ScInTe₃ (space group Cmc2₁, orthorhombic) / r2SCAN with the gap of HSE06, with independent particles / highest principal refractive index n_max (λ → ∞) 3.16 / Wemple–DiDomenico oscillator energy 3.4 eV